Calculated properties

Mo3S8Ta (P-6m2) was studied in rev-vdW-DF2, where its conventional cell volume equals 218.7 Å³ and its number of atoms in the cell equals 12.

Within r²SCAN+rVV10, Al3LiSb2Te2 (P-4m2) is found to have a conventional cell volume (Z = 1) of 234.7 Å³.

Cs4Sn3PbBr12 (I4/m) was studied in r2SCAN meta-GGA, where its conventional cell volume (40 atoms) equals 1584 Å³.

Within optB86b-vdW, CaGe2IrRu (I-4m2) is found to have a conventional cell volume (10 atoms) of 181.8 Å³ and a volume per atom of 18.18 Å³.

Within DFT (PBEsol), Mg3CdZn2O6 (Cm) is found to have a conventional cell volume of 244.8 Å³ and a number of formula units Z of 2.

AlCuNiTi (F-43m) was studied in SCAN, where its conventional cell volume (Z = 4) equals 203.9 Å³ and its volume per atom equals 12.74 Å³.

Within MACE-MPA-0 (machine-learned potential), V2CrFe (Fm-3m) is found to have a conventional cell volume of 193.6 Å³, a number of atoms in the cell of 16 and a volume per atom of 12.10 Å³.

AlLi4N6SiSr2Y (Cm) was studied in r2SCAN meta-GGA, where its conventional cell volume (30 atoms) equals 383.7 Å³ and its volume per atom equals 12.79 Å³.

Within r2SCAN meta-GGA, BaCaNi4P4 (P4/mmm) is found to have a conventional cell volume of 162.7 Å³ and a number of formula units Z of 1.

Pt5Tl (Cmmm) was studied in HISS, where its conventional cell volume equals 191.7 Å³ and its number of atoms in the cell equals 12.

Ga3In2P5 (Cm) was studied in GFN1-xTB (tight binding), where its conventional cell volume equals 472.8 Å³ and its number of formula units Z equals 2.

Within r²SCAN+rVV10, CsIn11Sc12Se36Ta4 (C2/m) is found to have a conventional cell volume (Z = 2) of 3702 Å³.

Within DFT (PBEsol), Cs2SrCaCl6 (Fm-3m) is found to have a conventional cell volume of 1318 Å³, a number of formula units Z of 4 and a volume per atom of 32.94 Å³.

Within BLYP, AgIn5S4Se4 (P-42m) is found to have a conventional cell volume of 435.1 Å³ and a number of atoms in the cell of 14.

Within DFT (PBEsol), AgIn4Pt2 (R-3m) is found to have a conventional cell volume (hexagonal axes) of 452.1 Å³ and a number of atoms in the cell of 21.

Ba2O6SnZr (Fm-3m) was studied in optPBE-vdW, where its conventional cell volume equals 595.1 Å³ and its number of formula units Z equals 4.

Within DFT (PBEsol), A15 PdTi3 is found to have a conventional cell volume of 124.6 Å³ and a number of atoms in the cell of 8.

AlAs2Ga2P (I-4m2) was studied in PBEsol+D3(BJ), where its conventional cell volume (Z = 2) equals 259.2 Å³ and its volume per atom equals 21.60 Å³.

Within r2SCAN meta-GGA, Mg2Pd3 (C2/m) is found to have a conventional cell volume (20 atoms) of 308.6 Å³.

Ba3Bi3Mg2 (P-4m2) was studied in PET-OMAD-S (machine-learned potential), where its conventional cell volume (Z = 1) equals 302.2 Å³ and its volume per atom equals 37.77 Å³.

B1 silicon carbide was studied in SevenNet-0 (machine-learned potential), where its conventional cell volume (8 atoms) equals 66.56 Å³.

Within PET-OMAD-S+D3(BJ) (machine-learned potential), CdSe2Zn (Pmc2_1) is found to have a conventional cell volume of 194.5 Å³ and a number of formula units Z of 2.

Within r²SCAN-L, fluorite-type In2Pt is found to have a conventional cell volume (Z = 4) of 268.3 Å³ and a volume per atom of 22.35 Å³.

B6Nb2V (R-3m) was studied in DFT (PBE), where its conventional cell volume (hexagonal axes, Z = 3) equals 239.6 Å³.

Within r2SCAN meta-GGA, IrO4Rh (Cmmm) is found to have a conventional cell volume (12 atoms) of 126.0 Å³ and a volume per atom of 10.50 Å³.

Within GFN1-xTB (tight binding), NbSSe (P3m1) is found to have a conventional cell volume (Z = 4) of 194.8 Å³ and a volume per atom of 16.23 Å³.

CoF6W (R-3) was studied in DFT (PBEsol), where its conventional cell volume (hexagonal axes) equals 328.1 Å³ and its number of atoms in the cell equals 24.

Zn16CrHf7O32 (C2/m) was studied in r2SCAN meta-GGA, where its conventional cell volume (112 atoms) equals 1398 Å³.

HfO8SiSn2 (Immm) was studied in SevenNet-0 (machine-learned potential), where its conventional cell volume equals 275.2 Å³, its number of atoms in the cell equals 24 and its volume per atom equals 11.46 Å³.

Within r²SCAN+rVV10, BiSn2Sr (R-3m) is found to have a conventional cell volume (hexagonal axes) of 1092 Å³, a number of atoms in the cell of 36 and a volume per atom of 30.34 Å³.

CuPd2Sn (Pmmn) was studied in DFT (PBEsol), where its conventional cell volume equals 120.6 Å³ and its number of atoms in the cell equals 8.

Hf2NbAg (P4/mmm) was studied in DFT (PBEsol), where its conventional cell volume (4 atoms) equals 76.71 Å³.